Crystal	Space group	Method	Result
monoclinic Sc3Bi2Te	C2/m	r2SCAN+rVV10	unit cell volume 630.0 Å³; number of formula units Z 4; volume per atom 26.25 Å³
tetragonal Y3N	I4/mmm	r2SCAN meta-GGA	unit cell volume 944.4 Å³; number of formula units Z 10